DFT results

orthorhombic SrCuO2, Cu 2p core level, reference: copper, in space group 225
functional: r2SCAN meta-GGA
remark: Divalent Cu's line probably comes out about 2 eV too low, so even the shift's sign may be wrong
initial state part of the shift: 0.05 eV